DFT results

When Ba<sub>2</sub>F<sub>6</sub>OTi (Cc) is calculated with DD-r2SCANH with spin-orbit coupling, the calculated band gap is 8.34 eV.
When Hf<sub>4</sub>Mn (I4/m) is calculated with HSE06, the density of states within about 0.2 eV of the Fermi level is 0.638 states/eV per atom.
We ran r²SCAN on BaIn<sub>3</sub>Ru (Pm-3m) and found that its interband ε2 (3 eV) is 16 and its interband ε2 (5 eV) is 5.4.
We ran r²SCAN on Ag<sub>2</sub>In<sub>9</sub>Rb (I4<sub>1</sub>/amd) and found that its volume is 26.3 Å³/atom.